First-principles data

HSE06 predicts that CsKLiInCl6 [P3m1] (remark: doubtful: it includes the strain energy of another functional's geometry) has a mixing energy relative to Cs2LiInCl6 and K2LiInCl6 in the P-3m1 structure of 1.131 meV/atom.